Calculated properties

With PET-MAD, anharmonic (SCPH), static frequency at 300 K, on a structure that the potential relaxed and DFT didn't, we obtain for Sc3RuSi3 (scandium ruthenium silicide) (space group C2/m, no. 12) (temperature: 300) a static frequency of the lowest optical mode at Γ at 300 K by SCPH in a learned potential of 91 cm⁻¹.